Computed values

1. CsTeSe₃ (space group P2₁/c, monoclinic), I-for-Se substitution, Wyck. 4e, frac. coords 0.35 0.01 0.71, defect's lowest-energy growth limit: r2SCAN+rVV10 with HSE06 band edges midgap formation energy 1.06 eV